Computed values

bulk 2H-WSe<sub>2</sub>, Co interstitial migration, charge state +1, unpaired electrons: 2; HSE (remark: this method missed its lab check); migration energy within the (0 0 1) plane 0.60 eV
β-Si<sub>3</sub>N<sub>4</sub>, Zr interstitial migration, charge state +2, unpaired electrons: 2; r²SCAN (remark: this method missed its lab check); activation energy for migration along [0 0 1] 0.73 eV
diamond-cubic Si, Ar interstitial migration, charge state 0; r²SCAN; activation energy for 3D migration 1.18 eV
Ga8BiAs7 (space group F-43m), Ga migration by the vacancy mechanism, charge: 3, path: the easiest; r2SCAN on a learned potential's paths; E<sub>mig</sub> 1.92 eV
zinc-blende AlAs (space group F-43m, #216), Au interstitial migration, charge state -1; HSE; migration barrier for 3D diffusion 0.79 eV
zinc-blende ZnSe, Al interstitial migration, charge state +1; HSE (remark: this method missed its lab check); activation energy for 3D migration 0.85 eV
HfO2, F migration by the vacancy mechanism, monoclinic, on O's site, paired with a vacancy of O, charge +3; HSE (remark: The guest and the vacancy have formal charges of one sign, so they may repel, and be kept together only by the definition; this method missed its lab check); migration energy within the (1 0 0) plane 1.46 eV
TiO2 (space group I41/amd), Y migration by the vacancy mechanism, anatase, on Ti's site, paired with a vacancy of Ti, charge -5; r²SCAN (remark: The guest and the vacancy have formal charges of one sign, so they may repel, and be kept together only by the definition); migration barrier E<sub>m</sub> in the [0 1 0] direction 2.14 eV; maximum saddle-point energy of jumps in which the solute moves 1.75 eV; upper bound for the barrier height of long-range 3-D migration 2.56 eV
α-quartz GeO<sub>2</sub>, migration of the F<sub>O</sub>–V<sub>O</sub> pair, charge state +1; RPA+ on r2SCAN's orbitals (remark: this method missed its lab check); activation energy for 3D migration 3.67 eV
CdTe, Al migration by the interstitial mechanism, zinc-blende, charge +1; HSE (remark: In earlier runs, with structures that HSE06 relaxed itself, its barrier was 0.68 eV, so r2SCAN's may not suit this or the later methods; this method missed its lab check); activation energy for 3D migration 0.43 eV
β-Ga<sub>2</sub>O<sub>3</sub>, migration of the O vacancy, charge state +2; CCSD(T) embedded in RPA+ (remark: not checked against measurements); migration energy for a next-nearest-neighbour jump of 2.65 Å 1.77 eV
zinc indium telluride ZnIn<sub>2</sub>Te<sub>4</sub> (space group I-4, #82), Te interstitial migration, path: the easiest; r2SCAN+rVV10 on a learned potential's paths; E<sub>mig</sub> 0.48 eV
tetragonal SrTiO<sub>3</sub>, migration of the N<sub>O</sub>–V<sub>O</sub> pair, charge state +1; HSE (remark: The test that the top is a first-order saddle didn't settle; this method missed its lab check); activation energy for 3D migration 1.45 eV
Al2O3, Ag migration by the interstitial mechanism, corundum, charge +2, unpaired electrons: 1; HSE (remark: this method missed its lab check); activation energy for 3D migration 1.99 eV
zinc-blende BAs (space group F-43m, #216), H interstitial migration, charge state -1; r²SCAN; migration barrier for 3D diffusion 1.00 eV
nine-layer rhombohedral BaRuO<sub>3</sub>, migration of the O vacancy, path: the easiest; r2SCAN on a learned potential's paths; E<sub>mig</sub> 1.58 eV
monoclinic ZrO<sub>2</sub>, Sn interstitial migration, charge state 0; HSE (remark: this method missed its lab check); activation energy for migration along [1 0 1] 2.00 eV
ZnS, Ru migration by the interstitial mechanism, zinc-blende, charge +2; r²SCAN (remark: If the spin changes on the way, to 2 unpaired electrons, the barrier in r2SCAN in the smaller cell could be as low as 1.80 eV; If the spin changes on the way, to 4 unpaired electrons, the barrier in r2SCAN could be as low as 1.71 eV; If the spin changes on the way, to 4 unpaired electrons, the barrier in HSE06 could be as low as 1.87 eV; this method missed its lab check); activation energy for 3D migration 2.13 eV
wurtzite BeO, Cu interstitial migration, charge state 0, unpaired electrons: 1; RPA+ on r2SCAN's orbitals (remark: The program warned of lost_moment; this method missed its lab check); migration energy within the (0 0 1) plane 0.75 eV
rhombohedral YOF, C interstitial migration, charge state -2; r²SCAN (remark: At the highest saddle the closed shell isn't the lowest electronic state; this method missed its lab check); migration energy within the (0 0 1) plane 2.53 eV
potassium gold antimonide K<sub>2</sub>AuSb (space group Cmcm, #63), migration of the K vacancy, ion charge: 1, path: the easiest; HSE06 on a learned potential's paths; E<sub>mig</sub> 0.21 eV
zircon-type HfSiO<sub>4</sub>, H interstitial migration, charge state +1; r²SCAN (remark: this method missed its lab check); activation energy for migration along [0 0 1] 0.38 eV
barium vanadium oxide BaV<sub>2</sub>O<sub>6</sub> (space group C222, #21), migration of the Ba vacancy, ion charge: 2, path: the easiest; HSE06 on a learned potential's paths; E<sub>mig</sub> 1.67 eV
zinc-blende GaSb, W interstitial migration, charge state 0; RPA+ on r2SCAN's orbitals (remark: At the highest saddle the closed shell isn't the lowest electronic state; If the spin changes on the way, to 2 unpaired electrons, the barrier in r2SCAN in the smaller cell could be as low as 1.24 eV; In r2SCAN, in the smaller cell, this record's own spin lies at only 1.50 eV at the highest saddle of the path with 2 unpaired electrons; If the spin changes on the way, to 4 unpaired electrons, the barrier in HSE06 could be as low as 1.10 eV); activation energy for 3D migration 1.67 eV
zinc-blende InP, B interstitial migration, charge state +1; RPA+ on r2SCAN's orbitals; activation energy for 3D migration 0.92 eV
3C-SiC, P interstitial migration, charge state +3; CCSD(T) embedded in RPA+ (remark: In r2SCAN a form with the displaced host atom further from the guest, or the host further rearranged, lies up to 0.5 eV below the lowest compact form; this method missed its lab check); activation energy for 3D migration 1.81 eV
ZnO, Li migration by the interstitial mechanism, wurtzite, charge +1; HSE (remark: this method missed its lab check); activation energy for migration along [0 0 1] 0.65 eV